First-principles data

Within DFT (r2SCAN), Na2Si3TeO10 (No. 2) is found to have a unit cell volume (16 atoms) of 168.6 Å³ and a volume per atom of 10.54 Å³.

CuAuIn2 (Cmmm) was studied in DFT-PBEsol, where its unit cell volume (Z = 6) equals 493.5 Å³.

Within DFT (r2SCAN), Ba2Lu2O5 (No. 123) is found to have a unit-cell volume (9 atoms) of 154.5 Å³.

Ba3FeBi2O9 (P-3m1) was studied in PET-OMat-S (machine-learned potential), where its cell volume (15 atoms) equals 233.3 Å³ and its volume per atom equals 15.55 Å³.

Zr3CN2 (No. 164) was studied in PET-OMAD-S (machine-learned potential), where its unit cell volume equals 72.64 Å³ and its number of formula units Z equals 1.

FePd6AlB (No. 85) was studied in DFT (r2SCAN), where its unit cell volume equals 251.8 Å³ and its number of formula units Z equals 2.

BaAl3Sn (No. 107) was studied in DFT-PBEsol, where its unit cell volume (10 atoms) equals 247.1 Å³.

Within DFT-PBEsol, Pd2Au (No. 63) is found to have a cell volume (Z = 4) of 183.9 Å³.

SnCd5S2Se4 (C2/m) was studied in PET-MAD-S 1.6 (machine-learned potential), where its unit-cell volume equals 545.4 Å³, its number of formula units Z equals 2 and its volume per atom equals 22.73 Å³.

La2Ni2In (P4/mbm) was studied in MACE-MPA-0 (machine-learned potential), where its volume of the unit cell (Z = 2) equals 228.0 Å³.

NaBaHfBiO6 (No. 216) was studied in DFT-PBEsol, where its unit cell volume (40 atoms) equals 567.7 Å³.

Ta2S3 (No. 194) was studied in DFT (r2SCAN), where its unit-cell volume (Z = 2) equals 182.5 Å³.

HP3-SiS2 was studied in DFT (r2SCAN), where its volume of the conventional unit cell (12 atoms) equals 268.2 Å³.

Within PET-OMat-S (machine-learned potential), CaY2Ge2 (No. 127) is found to have a unit cell volume (Z = 2) of 249.3 Å³.

AuCNS (No. 186) was studied in DFT (r2SCAN), where its cell volume V (Z = 2) equals 168.5 Å³.

La3Al5O12 (Ia-3d) was studied in hybrid DFT (HSE06), where its cell volume (160 atoms) equals 1898 Å³.